First-principles data

| Crystal | Symmetry | Theory | Remark | Result |
|---|---|---|---|---|
| Au<sub>2</sub>MnBr<sub>6</sub> | C2/c | r2SCAN+U+rVV10 | - | nearest-neighbour Au–Br distance 2.46 Å; nearest-neighbour Mn–Br distance 2.46 Å |
| Fe2Al3 | I4/mmm | r2SCAN+DMFT at 600 K with a fixed double counting | - | magnetic-ion character at the poorer band edge in DMFT, set to 0 if gapless or if a wide band determines the gap 0.00 % |
| glassy Ge<sub>25</sub>Si<sub>7</sub>Sb<sub>20</sub>Te<sub>48</sub> (at.%) | - | r2SCAN+rVV10 | a learned potential made the glass | average Z*(Ge) 1.77 e; average Z*(Sb) 1.93 e; average Z*(Si) 1.79 e; average Z*(Te) -2.00 e |
| VOBrCl | C2 | r2SCAN+U+rVV10 | - | effective mass of electrons in the layer plane 1.4 m_e; electron density-of-states effective mass 7.1 m_e; effective density of states for electrons at T = 300 K 4.8e+20 cm^-3; E(next same-spin CB) − E(lowest CB) 0.00 eV; effective mass (holes) 6.3 m_e; in-plane effective mass of holes 6.0 m_e |